Measured properties

[lab-measured] Yb (α): Sommerfeld coefficient = 3.3 mJ/(mol K²)
[lab-measured] Th: Sommerfeld coefficient = 4.08 mJ/(mol K²)
[lab-measured] NbC0.5 (orthorhombic): Sommerfeld coefficient = 0.839 mJ/(mol K²)
[lab-measured] Au: Sommerfeld coefficient = 0.67 mJ/(mol K²)
[lab-measured] Nb0.75Zr0.25 (polycrystal, arc-melted, annealed at 1000 C): Sommerfeld coefficient = 10.2 mJ/(mol K²)
[lab-measured] LiC6: Sommerfeld coefficient = 3.003 mJ/(mol K²)
[lab-measured] Rh0.38Cu0.62: Sommerfeld coefficient = 2.5 mJ/(mol K²)
[lab-measured] MgB2 (P6/mmm, AlB2 type): Sommerfeld coefficient = 3 mJ/(mol K²)
[lab-measured] URhGe (low-temperature C/T, includes magnetic excitations): Sommerfeld coefficient = 159.9 mJ/(mol K²)
[lab-measured] In (normal state): Sommerfeld coefficient = 1.81 mJ/(mol K²)
[lab-measured] Th (α, fcc): Sommerfeld coefficient = 4.65 mJ/(mol K²)
[lab-measured] W0.50Re0.50 (P42/mnm, D8b (sigma)): Sommerfeld coefficient = 2.69 mJ/(mol K²)
[lab-measured] Mo0.6Re0.4 (Im-3m, bcc): Sommerfeld coefficient = 4.4 mJ/(mol K²)
[lab-measured] TlV6S8 (P63, polycrystal, Nb3Te4 type, approximate, large error from narrow normal-state fit range): Sommerfeld coefficient = 160 mJ/(mol K²)
[lab-measured] CeCu2Si2 (normal state, low-temperature limit, approximate): Sommerfeld coefficient = 1000 mJ/(mol K²)
[lab-measured] CeAl3 (P63/mmc, SnNi3 type, C_M/T extrapolated to 0 K, zero field, heavy fermion): Sommerfeld coefficient = 1200 mJ/(mol K²)
[lab-measured] YbCo2Zn20 (Fd-3m, CeCr2Al20 type, approximate, heavy-fermion low-temperature value): Sommerfeld coefficient = 8050 mJ/(mol K²)
[lab-measured] Fe1.14Te: Sommerfeld coefficient = 32 mJ/(mol K²)
[lab-measured] V (Im-3m, bcc): Sommerfeld coefficient = 9.042 mJ/(mol K²)
[lab-measured] Sr: Sommerfeld coefficient = 3.64 mJ/(mol K²)
[lab-measured] NpBe13 (Fm-3c, NaZn13 type): Sommerfeld coefficient = 900 mJ/(mol K²)
[lab-measured] CeRu2Si2 (C/T extrapolated to 0 K): Sommerfeld coefficient = 360 mJ/(mol K²)
[lab-measured] CeAl3 (linear term below 0.2 K): Sommerfeld coefficient = 1620 mJ/(mol K²)
[lab-measured] UGaNi (P-62m, Fe2P type): Sommerfeld coefficient = 59.1 mJ/(mol K²)